| crystal | space group | functional | plasma frequency [eV] | rms Fermi velocity [×10⁵ m/s] | resistivity times mean free path [×10⁻¹⁶ Ω m²] | lowest plasma frequency [eV] | highest plasma frequency [eV] | resistivity times mean free path along best axis [×10⁻¹⁶ Ω m²] |
|---|---|---|---|---|---|---|---|---|
| Co7Ge3 | C2/m | r2SCAN meta-GGA | 4.92 | 4.61 | 12.5 | 4.60 | 5.23 | 10.4 |